Within GGA-PBE, GdPtHgCd (space group F-43m) (remark: another spin order may be lower) is found to have a magnetic moment of 7.16 μB/formula unit.

Within r²SCAN, Mg$_{3}$Ir (space group P6$_{3}$/mmc) is found to have a magnetic moment of 0.00 μB/formula unit.

Within vdW-DF3-opt2, β-Zr$_{2}$N$_{2}$S is found to have a magnetic moment of 0.00 μB/formula unit.

Within GGA-PBE, MnHg$_{2}$Ga$_{2}$ (space group Fmmm) (remark: not the ground state) is found to have a magnetic moment of 1.19 μB/formula unit.